Computed values

compound; space group; functional; result
As1 Au2; #225; PET-OMAD-S (machine-learned potential); "unit cell volume 236.7 Å³; number of formula units Z 4"
Au1 In1 S2; #122; r²SCAN+rVV10; unit cell volume (16 atoms) 381.1 Å³
Ga1 In2 N5 Sc2; #71; r2SCAN meta-GGA; "unit cell volume 230.7 Å³; number of formula units Z 2; volume per atom 11.54 Å³"
Cl2 Hg1 Sb2 Se2; #12; optB88-vdW; "unit cell volume 382.7 Å³; number of atoms in the cell 14"
Ba1 Ge2 Li2 Mg2; #166; HSE06 hybrid DFT; "unit cell volume (hexagonal axes) 478.9 Å³; number of atoms in the cell 21"
PtAu; R-3m; MACE-MPA-0 (machine-learned potential); "unit cell volume (hexagonal axes) 100.2 Å³; number of formula units Z 3"
Li4 Mn3 O8; #12; r²SCAN+U; "unit cell volume 265.8 Å³; number of formula units Z 2; volume per atom 8.860 Å³"
Al1 As1 In1 P1; #25; GFN1-xTB (tight binding); "unit cell volume 192.9 Å³; number of formula units Z 2"
CsVTe2; C2/c; r²SCAN+rVV10; "unit cell volume (16 atoms) 628.0 Å³; volume per atom 39.25 Å³"
Nb2CrB6; P6/mmm; DFT (PBEsol); unit cell volume (9 atoms) 77.68 Å³
Cd5 Pt1 Th3; #174; r2SCAN meta-GGA; "unit cell volume 223.7 Å³; number of formula units Z 1; volume per atom 24.86 Å³"
Ag2 B1 In1 Se4; #82; r2SCAN meta-GGA; "unit cell volume 375.5 Å³; number of atoms in the cell 16"